Calculated properties

With r²SCAN+rVV10, we obtain for CsNaYCl5 [C2/c, #15] a field gradient Vzz (Cs) of -6.00 ×10²¹ V/m², a field gradient's asymmetry (Cs) of 0.82, a quadrupole coupling size (Cs) of 0.497 MHz, a highest NQR line (Cs) of 0.099 MHz, a field gradient Vzz (Na) of 0.80 ×10²¹ V/m² and a field gradient's asymmetry (Na) of 0.45.
Calculations on Nb2VGe6 [C222, #21] with r2SCAN yield a field gradient Vzz (Nb) of 1.61 ×10²¹ V/m², a field gradient's asymmetry (Nb) of 0.01, a quadrupole coupling size (Nb) of 12.4 MHz, a highest NQR line (Nb) of 2.07 MHz, a field gradient Vzz (V) of 0.78 ×10²¹ V/m² and a field gradient's asymmetry (V) of 0.14.
With r2SCAN, we obtain for NbNi4Au [F-43m] a field gradient Vzz (Nb) of 0.00 ×10²¹ V/m², a field gradient Vzz (Ni) of -3.34 ×10²¹ V/m², a field gradient's asymmetry (Ni) of 0.00, a quadrupole coupling size (Ni) of 13.1 MHz, a highest NQR line (Ni) of 6.54 MHz and a field gradient Vzz (Au) of 0.00 ×10²¹ V/m².
With r2SCAN, we obtain for Mn3GeC [Pm-3m] a field gradient Vzz (Mn) of -12.2 ×10²¹ V/m², a field gradient's asymmetry (Mn) of 0.13, a quadrupole coupling size (Mn) of 97.3 MHz, a highest NQR line (Mn) of 29.1 MHz, a field gradient Vzz (Ge) of 3.38 ×10²¹ V/m² and a field gradient's asymmetry (Ge) of 0.00.
With r2SCAN, we obtain for RaEu2F8 [C2/m] a field gradient Vzz (Ra) of 7.30 ×10²¹ V/m² and a field gradient's asymmetry (Ra) of 0.03.
Calculations on Cs2CdCl3F [Immm, #71] with r²SCAN+rVV10 yield a field gradient Vzz (Cs) of -1.87 ×10²¹ V/m², a field gradient's asymmetry (Cs) of 0.52, a quadrupole coupling size (Cs) of 0.155 MHz, a highest NQR line (Cs) of 0.032 MHz, a field gradient Vzz (Cd) of 4.76 ×10²¹ V/m² and a field gradient's asymmetry (Cd) of 0.44.
Calculations on CoRu3 [P63/mmc, #194] with r2SCAN yield a field gradient Vzz (Co) of -1.02 ×10²¹ V/m², a field gradient's asymmetry (Co) of 0.21, a quadrupole coupling size (Co) of 10.3 MHz, a highest NQR line (Co) of 2.20 MHz, a field gradient Vzz (Ru) of -0.51 ×10²¹ V/m² and a field gradient's asymmetry (Ru) of 0.93.
With r²SCAN+rVV10, we obtain for Na2Ag2TiS4 [I-42m, #121] a field gradient Vzz (Na) of 0.58 ×10²¹ V/m², a field gradient's asymmetry (Na) of 0.63, a quadrupole coupling size (Na) of 1.45 MHz, a highest NQR line (Na) of 0.774 MHz, a field gradient Vzz (Ag) of -4.84 ×10²¹ V/m² and a field gradient's asymmetry (Ag) of 0.14.
With r2SCAN, we obtain for argyrodite Li6O(PO4)Cl a field gradient Vzz (Li) of 0.30 ×10²¹ V/m², a field gradient's asymmetry (Li) of 0.80, a quadrupole coupling size (Li) of 0.293 MHz, a highest NQR line (Li) of 0.161 MHz, a field gradient Vzz (P) of 0.00 ×10²¹ V/m² and a field gradient Vzz (Cl) of 0.00 ×10²¹ V/m².
Calculations on FrAcO2 [P63/mmc, #194] with r2SCAN yield a field gradient Vzz (Fr) of -40.5 ×10²¹ V/m², a field gradient's asymmetry (Fr) of 0.00, a field gradient Vzz (Ac) of 49.0 ×10²¹ V/m², a field gradient's asymmetry (Ac) of 0.00, a field gradient Vzz (O) of 0.98 ×10²¹ V/m² and a field gradient's asymmetry (O) of 0.00.
Calculations on C6H4Br5Mo2S4 [R-3] with r²SCAN+rVV10 yield a field gradient Vzz (Mo) of -11.0 ×10²¹ V/m², a field gradient's asymmetry (Mo) of 0.06, a quadrupole coupling size (Mo) of 5.86 MHz and a highest NQR line (Mo) of 1.76 MHz.
With r²SCAN+rVV10, we obtain for KTlGeSe3 [C2/m, #12] a field gradient Vzz (Ge) of -5.71 ×10²¹ V/m², a field gradient's asymmetry (Ge) of 0.96, a quadrupole coupling size (Ge) of 27.1 MHz and a highest NQR line (Ge) of 4.15 MHz.
With r2SCAN, we obtain for ZrMn10Si2 [P21, #4] a field gradient Vzz (Zr) of 2.88 ×10²¹ V/m², a field gradient's asymmetry (Zr) of 0.45, a quadrupole coupling size (Zr) of 12.2 MHz and a highest NQR line (Zr) of 3.54 MHz.
Calculations on Sr2HfIrO6 [Fm-3m, #225] with r2SCAN yield a field gradient Vzz (Sr) of 0.00 ×10²¹ V/m², a field gradient Vzz (Hf) of 0.00 ×10²¹ V/m², a field gradient Vzz (Ir) of 0.00 ×10²¹ V/m², a field gradient Vzz (O) of 6.66 ×10²¹ V/m², a field gradient's asymmetry (O) of 0.00 and a quadrupole coupling size (O) of 4.12 MHz.
With r²SCAN+U, we obtain for Na2VOF4 [C2/c, #15] a field gradient Vzz (V) of 5.07 ×10²¹ V/m², a field gradient's asymmetry (V) of 0.08, a quadrupole coupling size (V) of 6.38 MHz, a highest NQR line (V) of 1.37 MHz, a field gradient Vzz (O) of -1.80 ×10²¹ V/m² and a field gradient's asymmetry (O) of 0.11.
With r2SCAN, we obtain for Sc3Ni2Ru [P4/mmm, #123] a field gradient Vzz (Ni) of -0.37 ×10²¹ V/m², a field gradient's asymmetry (Ni) of 0.00, a quadrupole coupling size (Ni) of 1.43 MHz, a highest NQR line (Ni) of 0.717 MHz, a field gradient Vzz (Ru) of 4.47 ×10²¹ V/m² and a field gradient's asymmetry (Ru) of 0.00.
Calculations on Sc2RhAl [P4/mmm, #123] with r2SCAN yield a field gradient Vzz (Al) of -0.07 ×10²¹ V/m², a field gradient's asymmetry (Al) of 0.00, a quadrupole coupling size (Al) of 0.252 MHz and a highest NQR line (Al) of 0.076 MHz.
With r2SCAN, we obtain for EuAg2Al3 [P6/mmm, #191] a field gradient Vzz (Al) of -0.67 ×10²¹ V/m², a field gradient's asymmetry (Al) of 0.75, a quadrupole coupling size (Al) of 2.39 MHz and a highest NQR line (Al) of 0.658 MHz.
With r²SCAN+rVV10, we obtain for Ba6Ge2ON [Fm-3m, #225] a field gradient Vzz (N) of 0.00 ×10²¹ V/m².
With r2SCAN, we obtain for NaC2O2 [P21/c] a field gradient Vzz (Na) of 0.52 ×10²¹ V/m², a field gradient's asymmetry (Na) of 0.84, a quadrupole coupling size (Na) of 1.32 MHz and a highest NQR line (Na) of 0.732 MHz.
Calculations on BaNiAuGa2 [P4/nmm, #129] with r2SCAN yield a field gradient Vzz (Ba) of -0.95 ×10²¹ V/m², a field gradient's asymmetry (Ba) of 0.00, a quadrupole coupling size (Ba) of 5.43 MHz, a highest NQR line (Ba) of 2.71 MHz, a field gradient Vzz (Ni) of 1.63 ×10²¹ V/m² and a field gradient's asymmetry (Ni) of 0.00.
Calculations on Sc2CrFe5B2 [P4212, #90] with r2SCAN yield a field gradient Vzz (Sc) of 3.29 ×10²¹ V/m², a field gradient's asymmetry (Sc) of 0.74, a quadrupole coupling size (Sc) of 17.5 MHz, a highest NQR line (Sc) of 3.53 MHz, a field gradient Vzz (Cr) of -3.27 ×10²¹ V/m² and a field gradient's asymmetry (Cr) of 0.00.
With r2SCAN, we obtain for Ba3Rh4Ge16 [I4/mmm, #139] a field gradient Vzz (Rh) of 2.87 ×10²¹ V/m² and a field gradient's asymmetry (Rh) of 0.18.
Calculations on Rb2LiAlF6 [R-3m] with r2SCAN yield a field gradient Vzz (Li) of 0.046 ×10²¹ V/m², a field gradient's asymmetry (Li) of 0.00, a quadrupole coupling size (Li) of 0.045 MHz and a highest NQR line (Li) of 0.022 MHz.
With r2SCAN, we obtain for MnNiPt3 [Cmcm] a field gradient Vzz (Mn) of -1.77 ×10²¹ V/m², a field gradient's asymmetry (Mn) of 0.40, a quadrupole coupling size (Mn) of 14.1 MHz, a highest NQR line (Mn) of 4.12 MHz, a field gradient Vzz (Ni) of 6.07 ×10²¹ V/m² and a field gradient's asymmetry (Ni) of 0.01.
With r2SCAN, we obtain for Ti4GeSiN2 [P-6m2] a field gradient Vzz (N) of 0.12 ×10²¹ V/m², a field gradient's asymmetry (N) of 0.00, a quadrupole coupling size (N) of 0.059 MHz and a highest NQR line (N) of 0.044 MHz.
With r2SCAN, we obtain for NdCuAl [P-62m, #189] a field gradient Vzz (Al) of 0.63 ×10²¹ V/m², a field gradient's asymmetry (Al) of 0.28, a quadrupole coupling size (Al) of 2.22 MHz and a highest NQR line (Al) of 0.656 MHz.
With r2SCAN, we obtain for Hf3Zr3MnBi2 [P-62m, #189] a field gradient Vzz (Bi) of 3.33 ×10²¹ V/m², a field gradient's asymmetry (Bi) of 0.16, a quadrupole coupling size (Bi) of 34.0 MHz and a highest NQR line (Bi) of 5.66 MHz.
Calculations on Rb2KCoF6 [C2/m, #12] with r²SCAN+U yield a field gradient Vzz (Rb) of -1.09 ×10²¹ V/m², a field gradient's asymmetry (Rb) of 0.92, a quadrupole coupling size (Rb) of 3.51 MHz, a highest NQR line (Rb) of 1.99 MHz, a field gradient Vzz (K) of 0.60 ×10²¹ V/m² and a field gradient's asymmetry (K) of 0.71.
With r2SCAN, we obtain for Ba2Ti3Ta4O18 [P21/c, #14] a field gradient Vzz (Ba) of 2.99 ×10²¹ V/m², a field gradient's asymmetry (Ba) of 0.53, a quadrupole coupling size (Ba) of 17.1 MHz and a highest NQR line (Ba) of 8.92 MHz.
With r²SCAN+U, we obtain for Ca3MgMnO6 [R-3c] a field gradient Vzz (Ca) of 1.59 ×10²¹ V/m², a field gradient's asymmetry (Ca) of 0.99, a quadrupole coupling size (Ca) of 1.57 MHz, a highest NQR line (Ca) of 0.302 MHz, a field gradient Vzz (Mg) of -1.58 ×10²¹ V/m² and a field gradient's asymmetry (Mg) of 0.00.
With r²SCAN+U, we obtain for Sr8CoFe7O24 [Pm-3m] a field gradient Vzz (Sr) of -0.22 ×10²¹ V/m², a field gradient's asymmetry (Sr) of 0.18, a quadrupole coupling size (Sr) of 1.66 MHz, a highest NQR line (Sr) of 0.276 MHz, a field gradient Vzz (Co) of -19.3 ×10²¹ V/m² and a field gradient's asymmetry (Co) of 0.00.